Calculated properties

Calculations on Pd4 W1 (R-3m, rhombohedral) with AM05 yield a volume of the conventional unit cell (hexagonal axes, 15 atoms) of 220.0 Å³.
Calculations on Mo1 Nb1 (Cmmm, orthorhombic) with LDA yield a unit cell volume of 63.98 Å³ and a number of atoms in the cell of 4.
With r²SCAN, we obtain for B1 Cu1 Zr1 (Pmmm, orthorhombic) a cell volume V of 156.5 Å³, a number of formula units Z of 4 and a volume per atom of 13.04 Å³.
Calculations on Nb1 W1 (Cmmm, orthorhombic) with LDA yield a volume of the unit cell (Z = 2) of 64.66 Å³ and a volume per atom of 16.16 Å³.
With PBEsol, we obtain for Hg3 S2 Se1 (R3, rhombohedral) a volume of the conventional unit cell (hexagonal axes) of 959.5 Å³ and a number of atoms in the cell of 36.
Calculations on Al1 N5 Sc2 Y2 (Cm, monoclinic) with PET-MAD-S 1.6+D3(BJ) (machine-learned potential) yield a unit cell volume of 244.3 Å³ and a number of formula units Z of 2.
With r²SCAN, we obtain for B2 Nb2 Ru1 (P4/mnc, tetragonal) a cell volume V (Z = 4) of 237.0 Å³.
With r2SCAN+rVV10, we obtain for Cu3 Ga3 Hg2 Te8 (P-4, tetragonal) a volume of the unit cell of 459.4 Å³, a number of atoms in the cell of 16 and a volume per atom of 28.71 Å³.
With PBEsol, we obtain for Se1 Sn2 Te5 Zn4 (P3m1, trigonal) a unit cell volume of 293.7 Å³ and a number of atoms in the cell of 12.
With PBEsol, we obtain for Cu2 Ir1 Ti1 (Pmm2, orthorhombic) a cell volume of 52.75 Å³, a number of atoms in the cell of 4 and a volume per atom of 13.19 Å³.
With r²SCAN, we obtain for Ag4 F5 Na1 (I4/m, tetragonal) a unit cell volume of 274.2 Å³ and a number of atoms in the cell of 20.
With PW91, we obtain for Sc3AlO6 (R3) a unit cell volume (hexagonal axes, 30 atoms) of 330.3 Å³ and a volume per atom of 11.01 Å³.
With PBEsol, we obtain for Ra2 S2 Se1 Sr1 (C2/c, monoclinic) a unit cell volume (Z = 4) of 797.9 Å³.
Calculations on Al1 S3 Y4 (Cmmm, orthorhombic) with r²SCAN yield a volume of the unit cell (Z = 2) of 363.4 Å³.
Calculations on Sn4PbGe5 (R3m) with PBEsol yield a cell volume (hexagonal axes) of 878.0 Å³ and a number of atoms in the cell of 30.
With r²SCAN, we obtain for NaBaBr3 (Cmcm) a cell volume V (20 atoms) of 643.4 Å³.
With r²SCAN, we obtain for Ba1 Cs2 F6 Zn1 (Fm-3m, cubic) a cell volume of 772.4 Å³ and a number of atoms in the cell of 40.
With rVV10, we obtain for Ag1 Au1 Sn4 (P4/mmm, tetragonal) a volume of the unit cell of 162.8 Å³, a number of atoms in the cell of 6 and a volume per atom of 27.14 Å³.
Calculations on NaCl-type LaN with PBEsol yield a volume of the conventional unit cell of 144.8 Å³, a number of formula units Z of 4 and a volume per atom of 18.10 Å³.
Calculations on InGa3Al2N6 (Pmm2) with PBEsol yield a volume of the conventional unit cell (Z = 1) of 139.9 Å³ and a volume per atom of 11.66 Å³.
Calculations on Br2 Cl1 Cs4 F4 I1 (Amm2, orthorhombic) with PBEsol yield a volume of the conventional unit cell (Z = 2) of 731.1 Å³.
Calculations on H1 Na1 O1 (Ama2, orthorhombic) with r2SCAN+D3 yield a cell volume of 110.2 Å³ and a number of formula units Z of 4.
Calculations on β-NiAl with optB88-vdW yield a unit cell volume (2 atoms) of 24.06 Å³ and a volume per atom of 12.03 Å³.
Calculations on Bi2 Cd4 O1 (I4/mmm, tetragonal) with MACE-MPA-0 (machine-learned potential) yield a volume of the unit cell of 338.1 Å³, a number of formula units Z of 2 and a volume per atom of 24.15 Å³.